DFT results

| formula | space group | functional | result |
|---|---|---|---|
| TiPtZnAl | F-43m | DFT-r2SCAN | stiffness matrix element C11 182 GPa; stiffness matrix element C12 154 GPa; stiffness matrix element C44 81.8 GPa |
| K2Na4Be2O5 | P42/mnm | DFT-r2SCAN | average on-site harmonic force constant for potassium 55 N/m; average on-site harmonic force constant for sodium 69 N/m; average on-site harmonic force constant for beryllium 305 N/m; average on-site harmonic force constant for oxygen 184 N/m |
| Yb2SnTaO6 | C2/m | DFT-r2SCAN | ΔHf -2.81 eV atom⁻¹ |
| orthorhombic ZnLa6Si2(110) surface | Immm, orthorhombic | DFT-r2SCAN | vacuum work function 2.88 eV |